Calculated properties

## La$_3$Ga$_4$Al$_2$ (100) surface (C2/m, monoclinic), terminated by half a plane of La over Ga
r²SCAN results
outer atoms move out from slab middle (La): -0.31 Å

## plutonium oxyfluoride (100) surface (P4/nmm, tetragonal), terminated by PuOF over PuOF
r²SCAN results
outer atoms move out from slab middle (Pu): -0.18 Å
outer atoms move out from slab middle (O): -0.06 Å
outer atoms move out from slab middle (F): -0.17 Å